DFT results

Formula & Symmetry & Method & γ [mJ/(mol K²)] \\
\hline
NiAu3 & I4/mmm & PBEsol+DMFT & 9.844 \\
TaVGa & No. 74 & PBEsol+DMFT & 6.552 \\